{"formula": "Rb3LaCe2S6", "sg": "#12", "xc": "r2SCAN+rVV10", "formation energy [eV per atom]": -2.15}
{"formula": "CsRb3Tl2Br6", "sg": "C2/m", "xc": "r2SCAN+rVV10", "formation energy [eV per atom]": -1.62}
{"formula": "YCoC2", "sg": "#38", "xc": "r2SCAN", "formation energy [eV per atom]": -0.38}
{"formula": "Ca3MnN3", "sg": "#63", "xc": "AM05", "remark": "not the ground state; doubtful: it includes the strain energy of another functional's geometry", "formation energy [eV per atom]": -1.07}
{"formula": "K2AuIBr4", "sg": "#12", "xc": "vdW-DF-cx", "remark": "doubtful: it includes the strain energy of another functional's geometry", "formation energy [eV per atom]": -1.24}
{"formula": "C18H24N10O12Zn", "sg": "#2", "xc": "r2SCAN+rVV10", "formation energy [eV per atom]": -0.47}
{"formula": "TaCuAu", "sg": "#187", "xc": "r2SCAN", "formation energy [eV per atom]": -0.03}
{"formula": "Pb3Sn2O7", "sg": "#167", "xc": "LDA", "remark": "doubtful: it includes the strain energy of another functional's geometry", "formation energy [eV per atom]": -1.53}
{"formula": "CuAu2Zn", "sg": "#123", "xc": "r2SCAN", "formation energy [eV per atom]": -0.14}
{"formula": "Mo2Ge3Te", "sg": "#8", "xc": "HSE06", "formation energy [eV per atom]": -0.04}
{"formula": "Mg4In5Sn2", "sg": "#10", "xc": "r2SCAN", "formation energy [eV per atom]": -0.09}
{"formula": "Ca3La2Si4", "sg": "#14", "xc": "r2SCAN", "formation energy [eV per atom]": -0.72}
{"formula": "BaCdO2", "sg": "#152", "xc": "HSE06", "formation energy [eV per atom]": -1.82}
{"formula": "C12H11CuIN3S2", "sg": "#2", "xc": "r2SCAN+rVV10", "formation energy [eV per atom]": 0.01}
{"formula": "BeCdGe2P4", "sg": "#82", "xc": "r2SCAN+D3(BJ)", "remark": "doubtful: it includes the strain energy of another functional's geometry", "formation energy [eV per atom]": -0.20}
{"formula": "NaTlP2O7", "sg": "P-1", "xc": "r2SCAN", "formation energy [eV per atom]": -2.08}
{"formula": "KGeP", "sg": "#186", "xc": "r2SCAN", "formation energy [eV per atom]": -0.38}
{"formula": "SnGe9", "sg": "#119", "xc": "optPBE-vdW", "formation energy [eV per atom]": 0.02}
{"formula": "TiCuB", "sg": "#63", "xc": "PBEsol", "formation energy [eV per atom]": -0.64}
{"formula": "Sc6SbS4", "sg": "#63", "xc": "r2SCAN+rVV10", "formation energy [eV per atom]": -1.80}
{"formula": "Ga5PBi3Sb", "sg": "#44", "xc": "optPBE-vdW", "formation energy [eV per atom]": -0.05}
{"formula": "Sr2Zn2TiN4", "sg": "#11", "xc": "r2SCAN", "formation energy [eV per atom]": -0.92}
{"formula": "Na3Ca2ZrO6", "sg": "#12", "xc": "r2SCAN", "formation energy [eV per atom]": -2.60}
{"formula": "SrAu3Zn2", "sg": "#63", "xc": "r2SCAN", "formation energy [eV per atom]": -0.55}
{"formula": "Sc5As4Te", "sg": "#71", "xc": "r2SCAN", "formation energy [eV per atom]": -1.57}
{"formula": "SrIn6Sn2", "sg": "#164", "xc": "r2SCAN", "formation energy [eV per atom]": -0.17}
{"formula": "Ca5MoN5", "sg": "#57", "xc": "r2SCAN", "formation energy [eV per atom]": -1.11}
{"formula": "MgFe3O4", "sg": "#10", "xc": "r2SCAN+U", "formation energy [eV per atom]": -1.81}
{"formula": "Tl2Ni3Se4", "sg": "#69", "xc": "r2SCAN", "formation energy [eV per atom]": -0.38}
{"formula": "Ni6AlGaSi4", "sg": "#191", "xc": "HSE06", "formation energy [eV per atom]": -0.52}
{"formula": "Zr2NbGa2", "sg": "#127", "xc": "r2SCAN", "formation energy [eV per atom]": -0.55}
{"formula": "NiAuSn", "sg": "#216", "xc": "PBEsol", "formation energy [eV per atom]": 0.08}